Calculated properties

compound & space group & theory & result \\
\hline
CrFeGa₂ & No. 123 & MACE-MPA-0 (machine-learned potential) & conventional cell volume (4 atoms) 53.92 Å³; volume per atom 13.48 Å³ \\
Hf₂CSn MAX phase & - & r²SCAN & conventional cell volume 138.6 Å³; number of atoms in the cell 8 \\
ordered MgPbP₀.₅As₁.₅ & No. 5 & optB86b-vdW & conventional cell volume 463.2 Å³; number of atoms in the cell 16 \\
ordered Ta₀.₇₅Nb₀.₂₅C & No. 42 & PET-OMat-S (machine-learned potential) & conventional cell volume 372.6 Å³; number of atoms in the cell 32; volume per atom 11.64 Å³ \\
monoclinic KH2N & P21/m & MACE-MPA-0+D3(BJ) (machine-learned potential) & conventional cell volume 104.9 Å³; number of formula units Z 2 \\
Nb₃NiN & No. 63 & r²SCAN & conventional cell volume 276.6 Å³; number of formula units Z 4; volume per atom 13.83 Å³ \\
Ti3Ir2Ga3 & P-62m & BEEF-vdW & conventional cell volume 128.8 Å³; number of formula units Z 1; volume per atom 16.11 Å³ \\
W₂P₃ & No. 187 & r²SCAN & conventional cell volume 78.27 Å³; number of formula units Z 1; volume per atom 15.65 Å³ \\
MoVS₄ & No. 51 & PBE+D3(BJ) & conventional cell volume 201.2 Å³; number of formula units Z 2; volume per atom 16.77 Å³ \\
ZrPt9Sb2 & P4/mmm & r²SCAN & conventional cell volume 201.8 Å³; number of formula units Z 1; volume per atom 16.82 Å³ \\
Pd₃Fe₇ & No. 12 & PBEsol & conventional cell volume (20 atoms) 250.5 Å³; volume per atom 12.53 Å³ \\
Sr₃ZnPtO₆ & No. 167 & r²SCAN & conventional cell volume (hexagonal axes, 66 atoms) 897.6 Å³; volume per atom 13.60 Å³ \\